Crystal; Space group; Functional; Cell volume [Å³]; Number of atoms in the cell; Volume per atom [Å³]
orthorhombic CuNb₅; Cmmm, No. 65; optPBE-vdW; 207.5; 12; 17.29